First-principles data

Q: What does DFT (r2SCAN) give for ZnMnAlS4 (Imma)?
A: The plasma frequency is 1.77 eV, the RMS Fermi velocity is 3.07 ×10⁵ m/s, the bulk resistivity × electron mean free path is 51.3 ×10⁻¹⁶ Ω m², the smallest intraband plasma frequency is 1.55 eV, the ħω_p (max) is 1.88 eV and the best-axis ρλ is 45.2 ×10⁻¹⁶ Ω m².

Q: What does DFT (r2SCAN) give for La6In5Ga (Cmmm)?
A: The plasma frequency is 2.87 eV, the RMS Fermi velocity is 4.65 ×10⁵ m/s, the bulk resistivity × electron mean free path is 33.0 ×10⁻¹⁶ Ω m², the smallest intraband plasma frequency is 2.79 eV, the ħω_p (max) is 2.95 eV and the best-axis ρλ is 31.3 ×10⁻¹⁶ Ω m².

Task: estimate the DFT (r2SCAN) result for V$_4$CrCo (P4/mmm, No. 123).
Answer: plasma frequency 4.40 eV, RMS Fermi velocity 3.59 ×10⁵ m/s, bulk resistivity × electron mean free path 10.4 ×10⁻¹⁶ Ω m², smallest intraband plasma frequency 3.26 eV, ħω_p (max) 4.87 eV and best-axis ρλ 8.54 ×10⁻¹⁶ Ω m²

Task: estimate the DFT (r2SCAN) result for Pd3Zn2In2 (C2/m).
Answer: plasma frequency 6.56 eV, RMS Fermi velocity 9.23 ×10⁵ m/s, bulk resistivity × electron mean free path 11.0 ×10⁻¹⁶ Ω m², smallest intraband plasma frequency 5.60 eV, ħω_p (max) 7.36 eV and best-axis ρλ 9.16 ×10⁻¹⁶ Ω m²

Q: What does DFT (r2SCAN) give for Rb$_2$PaW$_3$O$_{12}$ (R-3m, No. 166)?
A: The plasma frequency is 1.85 eV, the RMS Fermi velocity is 2.60 ×10⁵ m/s, the bulk resistivity × electron mean free path is 38.9 ×10⁻¹⁶ Ω m², the smallest intraband plasma frequency is 1.74 eV, the ħω_p (max) is 2.06 eV and the best-axis ρλ is 30.5 ×10⁻¹⁶ Ω m².

Task: estimate the DFT (r2SCAN) result for Ti$_2$Ga$_2$Al (Cmc2$_1$, No. 36).
Answer: plasma frequency 2.70 eV, RMS Fermi velocity 2.80 ×10⁵ m/s, bulk resistivity × electron mean free path 20.7 ×10⁻¹⁶ Ω m², smallest intraband plasma frequency 2.28 eV, ħω_p (max) 3.10 eV and best-axis ρλ 16.3 ×10⁻¹⁶ Ω m²

Task: estimate the DFT (r2SCAN) result for RhSnSb (P2$_1$/c, No. 14).
Answer: plasma frequency 3.05 eV, RMS Fermi velocity 3.95 ×10⁵ m/s, bulk resistivity × electron mean free path 24.0 ×10⁻¹⁶ Ω m², smallest intraband plasma frequency 2.68 eV, ħω_p (max) 3.53 eV and best-axis ρλ 20.3 ×10⁻¹⁶ Ω m²

Q: What does DFT (r2SCAN) give for ZrNiPdZn (F-43m, No. 216)?
A: The plasma frequency is 5.03 eV, the RMS Fermi velocity is 4.88 ×10⁵ m/s and the bulk resistivity × electron mean free path is 9.88 ×10⁻¹⁶ Ω m².

Q: What does DFT (r2SCAN) give for GdFeC$_2$ (Amm2, No. 38)?
A: The plasma frequency is 0.70 eV, the RMS Fermi velocity is 1.68 ×10⁵ m/s, the bulk resistivity × electron mean free path is 184 ×10⁻¹⁶ Ω m², the smallest intraband plasma frequency is 0.53 eV, the ħω_p (max) is 0.80 eV and the best-axis ρλ is 141 ×10⁻¹⁶ Ω m².

Task: estimate the DFT (r2SCAN) result for Y2B4C (Immm).
Answer: plasma frequency 4.43 eV, RMS Fermi velocity 6.30 ×10⁵ m/s, bulk resistivity × electron mean free path 17.2 ×10⁻¹⁶ Ω m², smallest intraband plasma frequency 3.75 eV, ħω_p (max) 4.96 eV and best-axis ρλ 13.6 ×10⁻¹⁶ Ω m²

Q: What does DFT (r2SCAN) give for Y$_2$Ni$_9$Al (Cmmm, No. 65)?
A: The plasma frequency is 3.33 eV, the RMS Fermi velocity is 2.87 ×10⁵ m/s, the bulk resistivity × electron mean free path is 14.3 ×10⁻¹⁶ Ω m², the smallest intraband plasma frequency is 3.03 eV, the ħω_p (max) is 3.54 eV and the best-axis ρλ is 13.4 ×10⁻¹⁶ Ω m².

Q: What does DFT (r2SCAN) give for Ba4ZnIr3O12 (R-3m)?
A: The plasma frequency is 0.70 eV, the RMS Fermi velocity is 0.61 ×10⁵ m/s, the bulk resistivity × electron mean free path is 66.6 ×10⁻¹⁶ Ω m², the smallest intraband plasma frequency is 0.54 eV, the ħω_p (max) is 0.76 eV and the best-axis ρλ is 57.1 ×10⁻¹⁶ Ω m².

Task: estimate the DFT (r2SCAN) result for MnPdPt$_4$As (P4/mmm, No. 123).
Answer: plasma frequency 5.16 eV, RMS Fermi velocity 7.34 ×10⁵ m/s, bulk resistivity × electron mean free path 14.4 ×10⁻¹⁶ Ω m², smallest intraband plasma frequency 5.08 eV, ħω_p (max) 5.31 eV and best-axis ρλ 14.3 ×10⁻¹⁶ Ω m²

Task: estimate the DFT (r2SCAN) result for Mn$_2$NiPt$_8$ (C2/m, No. 12).
Answer: plasma frequency 2.71 eV, RMS Fermi velocity 2.27 ×10⁵ m/s, bulk resistivity × electron mean free path 18.4 ×10⁻¹⁶ Ω m², smallest intraband plasma frequency 2.45 eV, ħω_p (max) 2.88 eV and best-axis ρλ 15.7 ×10⁻¹⁶ Ω m²

Task: estimate the DFT (r2SCAN) result for Ti7S12 (P-1).
Answer: plasma frequency 1.83 eV, RMS Fermi velocity 2.34 ×10⁵ m/s, bulk resistivity × electron mean free path 36.6 ×10⁻¹⁶ Ω m², smallest intraband plasma frequency 0.59 eV, ħω_p (max) 2.56 eV and best-axis ρλ 19.5 ×10⁻¹⁶ Ω m²

Task: estimate the DFT (r2SCAN) result for Ba$_2$Cu$_2$Sn (C2/c, No. 15).
Answer: plasma frequency 0.80 eV, RMS Fermi velocity 2.87 ×10⁵ m/s, bulk resistivity × electron mean free path 240 ×10⁻¹⁶ Ω m², smallest intraband plasma frequency 0.55 eV, ħω_p (max) 1.04 eV and best-axis ρλ 154 ×10⁻¹⁶ Ω m²

Task: estimate the DFT (r2SCAN) result for Pt$_2$Ga (Pnma, No. 62).
Answer: plasma frequency 4.09 eV, RMS Fermi velocity 5.03 ×10⁵ m/s, bulk resistivity × electron mean free path 16.3 ×10⁻¹⁶ Ω m², smallest intraband plasma frequency 3.02 eV, ħω_p (max) 4.80 eV and best-axis ρλ 13.5 ×10⁻¹⁶ Ω m²

Q: What does DFT (r2SCAN) give for CaMg3Sn2 (C2/m)?
A: The plasma frequency is 2.32 eV, the RMS Fermi velocity is 3.92 ×10⁵ m/s, the bulk resistivity × electron mean free path is 41.5 ×10⁻¹⁶ Ω m², the smallest intraband plasma frequency is 1.92 eV, the ħω_p (max) is 2.64 eV and the best-axis ρλ is 32.4 ×10⁻¹⁶ Ω m².

Task: estimate the DFT (r2SCAN) result for ScAuAl (Pnma, No. 62).
Answer: plasma frequency 3.62 eV, RMS Fermi velocity 4.21 ×10⁵ m/s, bulk resistivity × electron mean free path 17.4 ×10⁻¹⁶ Ω m², smallest intraband plasma frequency 2.92 eV, ħω_p (max) 4.42 eV and best-axis ρλ 11.8 ×10⁻¹⁶ Ω m²

Q: What does DFT (r2SCAN) give for Nb$_2$CoAu (P4/mmm, No. 123)?
A: The plasma frequency is 5.19 eV, the RMS Fermi velocity is 4.58 ×10⁵ m/s, the bulk resistivity × electron mean free path is 9.37 ×10⁻¹⁶ Ω m², the smallest intraband plasma frequency is 3.97 eV, the ħω_p (max) is 5.71 eV and the best-axis ρλ is 7.77 ×10⁻¹⁶ Ω m².

Q: What does DFT (r2SCAN) give for SrCaZn$_4$ (Imm2, No. 44)?
A: The plasma frequency is 4.04 eV, the RMS Fermi velocity is 5.28 ×10⁵ m/s, the bulk resistivity × electron mean free path is 17.9 ×10⁻¹⁶ Ω m², the smallest intraband plasma frequency is 3.66 eV, the ħω_p (max) is 4.41 eV and the best-axis ρλ is 16.9 ×10⁻¹⁶ Ω m².

Task: estimate the r2SCAN+rVV10 result for Zr$_5$Se$_8$ (Cm, No. 8).
Answer: plasma frequency 2.30 eV, RMS Fermi velocity 3.31 ×10⁵ m/s, bulk resistivity × electron mean free path 31.9 ×10⁻¹⁶ Ω m², smallest intraband plasma frequency 0.39 eV, ħω_p (max) 2.82 eV and best-axis ρλ 20.4 ×10⁻¹⁶ Ω m²

Q: What does DFT (r2SCAN) give for CsRh$_2$As$_2$ (I4/mmm, No. 139)?
A: The plasma frequency is 3.29 eV, the RMS Fermi velocity is 5.88 ×10⁵ m/s, the bulk resistivity × electron mean free path is 27.3 ×10⁻¹⁶ Ω m², the smallest intraband plasma frequency is 1.35 eV, the ħω_p (max) is 3.91 eV and the best-axis ρλ is 19.3 ×10⁻¹⁶ Ω m².

Q: What does DFT (r2SCAN) give for Y$_2$CrPt$_3$Si$_4$ (P-4m2, No. 115)?
A: The plasma frequency is 3.55 eV, the RMS Fermi velocity is 5.35 ×10⁵ m/s, the bulk resistivity × electron mean free path is 21.2 ×10⁻¹⁶ Ω m², the smallest intraband plasma frequency is 1.04 eV, the ħω_p (max) is 4.29 eV and the best-axis ρλ is 14.6 ×10⁻¹⁶ Ω m².

Q: What does DFT (r2SCAN) give for Mg$_2$Ir$_2$Si (P4/mbm, No. 127)?
A: The plasma frequency is 4.72 eV, the RMS Fermi velocity is 5.65 ×10⁵ m/s, the bulk resistivity × electron mean free path is 14.1 ×10⁻¹⁶ Ω m², the smallest intraband plasma frequency is 3.27 eV, the ħω_p (max) is 6.74 eV and the best-axis ρλ is 7.22 ×10⁻¹⁶ Ω m².

Q: What does r2SCAN+rVV10 give for Sn$_8$Sb$_3$ (R-3m, No. 166)?
A: The plasma frequency is 7.36 eV, the RMS Fermi velocity is 10.9 ×10⁵ m/s, the bulk resistivity × electron mean free path is 10.6 ×10⁻¹⁶ Ω m², the smallest intraband plasma frequency is 7.26 eV, the ħω_p (max) is 7.40 eV and the best-axis ρλ is 10.5 ×10⁻¹⁶ Ω m².

Q: What does DFT (r2SCAN) give for HoMo6Se8 (R-3)?
A: The plasma frequency is 1.25 eV, the RMS Fermi velocity is 1.53 ×10⁵ m/s, the bulk resistivity × electron mean free path is 51.5 ×10⁻¹⁶ Ω m², the smallest intraband plasma frequency is 0.86 eV, the ħω_p (max) is 1.78 eV and the best-axis ρλ is 25.5 ×10⁻¹⁶ Ω m².

Q: What does DFT (r2SCAN) give for Mg$_2$Cu$_4$Zn$_3$ (C2/m, No. 12)?
A: The plasma frequency is 7.88 eV, the RMS Fermi velocity is 11.6 ×10⁵ m/s, the bulk resistivity × electron mean free path is 9.45 ×10⁻¹⁶ Ω m², the smallest intraband plasma frequency is 7.43 eV, the ħω_p (max) is 8.24 eV and the best-axis ρλ is 8.67 ×10⁻¹⁶ Ω m².

Q: What does DFT (r2SCAN) give for VIrGa (P-62m, No. 189)?
A: The plasma frequency is 1.84 eV, the RMS Fermi velocity is 2.47 ×10⁵ m/s, the bulk resistivity × electron mean free path is 42.3 ×10⁻¹⁶ Ω m², the smallest intraband plasma frequency is 1.48 eV, the ħω_p (max) is 1.99 eV and the best-axis ρλ is 39.4 ×10⁻¹⁶ Ω m².

Task: estimate the DFT (r2SCAN) result for Sr$_2$LaRhO$_6$ (P2$_1$/c, No. 14).
Answer: plasma frequency 1.10 eV, RMS Fermi velocity 1.39 ×10⁵ m/s, bulk resistivity × electron mean free path 61.9 ×10⁻¹⁶ Ω m², smallest intraband plasma frequency 0.93 eV, ħω_p (max) 1.24 eV and best-axis ρλ 49.6 ×10⁻¹⁶ Ω m²

Q: What does DFT (r2SCAN) give for HfZr$_2$TiN (P4/mmm, No. 123)?
A: The plasma frequency is 4.33 eV, the RMS Fermi velocity is 3.49 ×10⁵ m/s, the bulk resistivity × electron mean free path is 9.88 ×10⁻¹⁶ Ω m², the smallest intraband plasma frequency is 3.82 eV, the ħω_p (max) is 4.57 eV and the best-axis ρλ is 8.81 ×10⁻¹⁶ Ω m².

Q: What does DFT (r2SCAN) give for Dy$_4$RhIn (F-43m, No. 216)?
A: The plasma frequency is 1.31 eV, the RMS Fermi velocity is 1.93 ×10⁵ m/s and the bulk resistivity × electron mean free path is 60.2 ×10⁻¹⁶ Ω m².